Calculations on Fe₅Ti₃ in P4/mmm with r2SCAN yield an interband ε2 (3 eV) of 19 and an interband ε2 (5 eV) of 8.0.